Computed values

formula  symmetry  case  functional  result
Zn$_2$MnTa$_2$O$_8$  C2/c  at 300 K  r2SCAN+U  grain-interior phonon thermal conductivity parallel to a at 100 nm grain size 2.0 W m⁻¹ K⁻¹; lattice thermal conductivity along the b axis within a single 100 nm grain 2.7 W m⁻¹ K⁻¹; phonon thermal conductivity in the c direction inside one 100 nm grain 3.8 W m⁻¹ K⁻¹
Fe4CoGe2  R-3m  -  r²SCAN  interband contribution to ε$_2$ at 3 eV 12; interband contribution to ε$_2$ at 5 eV 9.5
Rb4H2IBr  P2/m  -  r2SCAN+rVV10  effective mass of electrons along the ab-plane normal 0.38 m0; electron effective mass along the a axis 0.57 m0; m$_e$* along b 0.57 m0
FeCo$_2$Pt$_9$  P4/mmm  -  r²SCAN  bare plasma frequency ω$_{pl}$ 5.64 eV; √⟨v_F²⟩ 4.92 ×10⁵ m/s; ρλ 8.99 ×10⁻¹⁶ Ω m²; ħω_p,min 5.33 eV; maximum plasma frequency 5.78 eV; figure of merit ρλ along the optimal transport axis 8.50 ×10⁻¹⁶ Ω m²